Calculated properties

crystal & symmetry & system & theory & remark & result \\
\hline
β-Si3N4 & P6_3/m, hexagonal & point defect Y_Si & DD-RSH-CAM & - & (-1/0) charge transition level above the VBM 1.39 eV; (-1/0) charge transition level below the CBM 5.53 eV \\
Co2Si (101) (Pnma) grown on SnO2 (110) (P4_2/mnm) & - & - & r2SCAN+rVV10 & - & shortest interfacial contact distance 1.81 Å; interfacial dipole -1.20 eV \\
La2Rh4PtB4 & Fmmm, orthorhombic & - & r²SCAN & - & plasma energy 2.82 eV; square root of the mean-square Fermi velocity 3.22 ×10⁵ m/s; ρ0λ product 21.4 ×10⁻¹⁶ Ω m²; smallest principal plasma frequency 2.36 eV; maximum plasma frequency 3.50 eV; ρ0λ along the best axis 15.9 ×10⁻¹⁶ Ω m² \\
La3BO3N2 & Pnma, orthorhombic & point defect S_N, 4c position, (x, y, z) = (0.23, 0.25, 0.53) & HSE06 & - & (0/+1) charge transition level above the VBM 2.13 eV; (0/+1) charge transition level below the CBM 0.01 eV \\
Ti3NTe & Cmcm, orthorhombic & neutral point defect V_Ti (site 1 of 2), 30-atom cell, μi = μi(pure element) & PBEsol & - & defect formation energy 2.5 eV \\
Ba3Ge2Te6 & I4/mmm, tetragonal & - & r2SCAN+rVV10 & - & N_5d(EF) of Ba in states/(eV·Ba atom) 0.064; N_4s(EF) of Ge in states/(eV·Ge atom) 0.11; N_4p(EF) of Ge in states/(eV·Ge atom) 0.11; N_5s(EF) of Te in states/(eV·Te atom) 0.004; N_5p(EF) of Te in states/(eV·Te atom) 0.27 \\
Al (100) (Fm-3m)/SiS2 (010) (Ibam) stack & - & - & r2SCAN+rVV10 with HSE06 band edges & this method failed a lab check: a barrier's change between two metals on one substrate & n-type Schottky barrier height 1.10 eV; p-type Schottky barrier height 2.78 eV \\
Ca2Zn4Ga3Ge & P-4m2, tetragonal & - & r²SCAN & - & real part of the dielectric function at 633 nm -1.2; imaginary permittivity ε″ at 633 nm 18 \\